| crystal | space group | case | functional | remark | result |
|---|---|---|---|---|---|
| GdPd2Si2 | I4/mmm | under uniaxial strain of -4.5% in the [001] direction, other dimensions fixed | PBEsol+U | - | theoretical energy band gap 0.00 eV |
| CaAtF | P4/nmm | - | r²SCAN+rVV10 | - | energy above the convex hull 0.0 meV per atom; ρ_calc 5.89 g/cm^3; formation enthalpy with spin-orbit coupling -2.863 eV atom⁻¹ |
| Mg3Zr | P4/nmm | - | r²SCAN | - | L* 92; CIELAB a* (+ red, − green) -2; b* coordinate in CIELAB colour space 3; CIELAB chroma 3 |
| TaHfC2 | C2/m | - | rVV10 | doubtful: it includes the strain energy of another functional's geometry | E_form -0.79 eV atom⁻¹ |
| Sr8Bi4OF2(103) surface | I4/mmm | terminated by half a layer of SrO over Sr, from the bulk band edges | HSE | - | E_vac − E_CBM 1.00 eV |
| Ti3Pd4Sb4 | I-42m | - | r²SCAN | - | compression modulus 117 GPa |
| TlOH | P21 | - | r²SCAN+rVV10 | - | Tl 6s electron count per atom (filled states) 1.6; occupied Tl 6s band centre relative to the VBM -4.05 eV; Tl 6p electron count per atom (filled states) 0.9; occupied Tl 6p band centre relative to the VBM -3.16 eV; O 2p electron count per atom (filled states) 4.9; occupied O 2p band centre relative to the VBM -3.83 eV |
| GdCu2 | Imma | (001)-plane biaxial strain: -1.5% | GGA-PBEsol | - | longest Cu–neighbour distance in the first coordination sphere 3.086 Å; strain component in the direction normal to (001) 1.823 % |
| half-Heusler HfPdSn | F-43m | - | r²SCAN | signs depend on the cell's orientation | ionic Pockels tensor component r41^ion -0.77 pm/V |
| LaGa | Pm-3m | - | GGA-PBEsol | - | E_form -0.57 eV atom⁻¹ |
| Zr on top of 4H-SiC(0001) | - | - | r²SCAN with HSE06 band edges | this method failed its lab check | n-SBH 1.03 eV; p-SBH 2.10 eV |
| LaInO3(10-10) surface | P6_3cm | terminated by O over LaInO, O and LaInO3 | r²SCAN | - | surface energy per unit area 0.95 J m⁻² |
| AgTiTeO6 | C2/c | at 600 K | r²SCAN | - | lattice thermal conductivity κ_L of an individual 100 nm crystallite along the a axis 3.4 W/(m K); b-axis lattice thermal conductivity of a single 100 nm grain 2.7 W/(m K); intragranular κ_lat along the c axis (grain size 100 nm) 1.6 W/(m K) |
| BaAg2GeS4 | I222 | - | Boltzmann equation in r²SCAN+rVV10 | - | mode-averaged phonon linewidth normalized by frequency at 300 K in r2SCAN with van der Waals corrections 10.7 % |
| CaMnAgP | P4/nmm | - | r²SCAN | - | volume per atom 20.0 Å³ per atom |
| Ca3AlP3 | Pnma | - | r²SCAN | - | Al 3p electron count per atom (filled states) 2.0; P 3p electron count per atom (filled states) 4.6; occupied P 3p band centre relative to the VBM -1.75 eV |